Computed values

formula & symmetry & case & method & result \\
\hline
Y$_{5}$Ag$_{4}$Zn & P4/mmm & - & r²SCAN & formation energy -0.34 eV/atom \\
Ti$_{8}$Co$_{3}$Al$_{4}$ & P-4m2 & - & r²SCAN & volume 15.4 Å³/atom \\
Hf4Ge2Si4SbTe & Amm2 & - & PBEsol & shear modulus 78 GPa; Young's modulus 192 GPa \\
MnHfTi$_{4}$N$_{5}$ & P4/nmm & double counting: following, bands: pbesol, kelvin: 600 & PBEsol+DMFT at 600 K & magnetic ions' share of the states at the poorer edge of the gap by DMFT, taken as 0 if there is no gap or a wide band sets it 0.00 % \\